Calculated properties

[r²SCAN with HSE06 band edges] monoclinic Ca3Ge2As4 [P2_1/c], Si_{As} center, 4e site (0.49, 0.2, 0.77): ZPL energy for electron capture by the 0 charge state = 0.95 eV, reorganisation energy λ for electron capture by a centre of charge 0 = 0.23 eV, average phonon energy for electron capture in charge state 0 = 24 meV, lower bound to the Huang-Rhys S factor for electron capture at a centre in charge state 0 = 9.8, classical nonradiative multiphonon (NMP) barrier for electron capture in charge state 0 = 0.55 eV, emission maximum assuming radiative electron capture by a center of charge 0 = 0.72 eV
[r2SCAN] monoclinic La3Au4Sn2 [C2/m]: elastic tensor component C44 = 40.3 GPa, elastic tensor component C55 = 34.1 GPa, elastic tensor component C66 = 31.5 GPa, elastic tensor component C15 = -14.0 GPa, elastic tensor component C25 = -19.9 GPa, elastic tensor component C35 = -17.2 GPa
[r²SCAN+rVV10] monoclinic Sr6BiSb2As [P2_1/c]: VB1–VB2 splitting = 0.00 eV
[r2SCAN] orthorhombic Np2O(PO4)2 [Cmce]: electron DOS mass mde = 6.2 m0, electron effective density of states (Nc) at room temperature = 3.8e+20 cm^-3, energy difference from the first conduction band to the next with the same spin = 0.00 eV, ΔE from CBM to opposite-spin CBM = 0.81 eV, hole effective mass mp* = 8.3 m0, hole DOS mass mdh = 12 m0